DFT results

MgTiI4 in P2/m, no. 10 by r²SCAN+U+rVV10 → total magnetic moment per atom 0.00 μB/atom
C16H16CoN2O4 in P-1 by r²SCAN+rVV10 → total magnetic moment per atom 0.00 μB/atom
NaAgCl4 in P21/c, no. 14 by r²SCAN+rVV10 → total magnetic moment per atom 0.00 μB/atom
Sr3NiAg in C2/m, no. 12 by r2SCAN → total magnetic moment per atom 0.06 μB/atom
Sc12Fe6Bi in Im-3, no. 204 by r2SCAN → total magnetic moment per atom 0.37 μB/atom
InSb3S6 in Cmc21, no. 36 by r²SCAN+rVV10 → total magnetic moment per atom 0.00 μB/atom
RbTlPuSe3 in P21/m, no. 11 by r²SCAN+rVV10 → total magnetic moment per atom 0.00 μB/atom
ZrMnPt2 in I-4m2, no. 119, spin-parallel state by LDA → total magnetic moment per atom 0.88 μB/atom
Li2HgSiSe4 in I-42m by r²SCAN+rVV10 → total magnetic moment per atom 0.00 μB/atom
TlPb2Cl6 in P42/mnm, no. 136 by r²SCAN+rVV10 → total magnetic moment per atom 0.00 μB/atom
NiHfTeO6 in P-31c by r²SCAN+U → total magnetic moment per atom 0.00 μB/atom
SiBO3 in R3, no. 146 by r2SCAN → total magnetic moment per atom 0.00 μB/atom
La2CuFeO6 in Pmn21, no. 31 by r²SCAN+U → total magnetic moment per atom 0.00 μB/atom
CrMoSi2C4 in P3m1, no. 156 by PBEsol → total magnetic moment per atom 0.14 μB/atom
Cr3Al4 in I4/mmm, no. 139, (100) face, film 7.5 angstroms in thickness by optB86b-vdW (remark: doubtful) → total magnetic moment per atom 0.53 μB/atom
thiospinel FeRh2S4 by r2SCAN → total magnetic moment per atom 0.00 μB/atom
filled skutterudite NdFe4P12 by r²SCAN+rVV10 (remark: 4f moments left out) → total magnetic moment per atom 0.00 μB/atom; vs experimental value: saturation moment per atom 0.101 μB (filled skutterudite, single crystal, 1.4 K, at 5 T, magnetization)
RbMnAsO in Pmc21 by r2SCAN → total magnetic moment per atom 0.00 μB/atom
MnFeSi in P-62m, no. 189, (10-10) face, film 21.8 angstroms in thickness by HSEsol → total magnetic moment per atom 1.80 μB/atom
HfMo2CrN4 in P3m1, no. 156 by r2SCAN → total magnetic moment per atom 0.34 μB/atom
Rh2Si in Pnma, no. 62 by r2SCAN → total magnetic moment per atom 0.00 μB/atom
Sc4FeRu3 in I4/mmm by r2SCAN → total magnetic moment per atom 0.00 μB/atom
CoPd2 in C2/m, no. 12, moments aligned ferromagnetically by PBEsol → total magnetic moment per atom 0.87 μB/atom
Ti2MoCr in Pmma, no. 51 by r2SCAN → total magnetic moment per atom 0.00 μB/atom